- rhombohedral SbI3 (space group R-3), sheet, 2 layers: HSE06 calculated band gap 2.68 eV; vs experiment: bulk SbI3 (R-3): band gap 2.3 eV